Calculated properties

- Al₄Ir₇CoMn₄ [#215]: PBEsol volume of the conventional unit cell (Z = 1) 211.2 Å³, volume per atom 13.20 Å³
- Ni₄Co₂FeMn [#12]: PBEsol unit cell volume (Z = 2) 169.9 Å³
- MoTa [#65]: LDA conventional cell volume (4 atoms) 63.95 Å³, volume per atom 15.99 Å³
- monoclinic NbTe2 [C2/m]: rev-vdW-DF2 unit cell volume (Z = 6) 475.0 Å³
- BiNaSe₂ [#160]: PET-OMAD-S (machine-learned potential) volume of the conventional unit cell (hexagonal axes, 12 atoms) 323.6 Å³
- Zn₃CdTe₄ [#8]: HSE06 unit cell volume 488.2 Å³, number of formula units Z 2
- InCu₂ [#63]: HSE06 volume of the conventional unit cell (Z = 4) 185.0 Å³, volume per atom 15.41 Å³
- ZrScGe₄ [#38]: r2SCAN unit cell volume 219.7 Å³, number of atoms in the cell 12
- Cu₂Mg₂Ba₃As₄ [#164]: PBEsol cell volume (11 atoms) 275.9 Å³, volume per atom 25.09 Å³
- ordered AlP₀.₇₅As₀.₂₅ [#166]: LDA unit cell volume (hexagonal axes) 388.3 Å³, number of atoms in the cell 24
- VScB₄ [#191]: r2SCAN volume of the unit cell 52.62 Å³, number of atoms in the cell 6
- Cd₂IrY [#63]: r2SCAN unit cell volume 342.9 Å³, number of formula units Z 4, volume per atom 21.43 Å³
- 9R-barium ruthenate [#166]: PBE unit cell volume (hexagonal axes, 45 atoms) 634.0 Å³
- AuYBaTe₃ [#62]: r²SCAN+rVV10 volume of the unit cell (Z = 4) 759.8 Å³
- Ga₅Nb [#139]: PBE unit cell volume (12 atoms) 206.5 Å³
- Li2MgGeO4 [Pc]: r2SCAN cell volume V (16 atoms) 173.6 Å³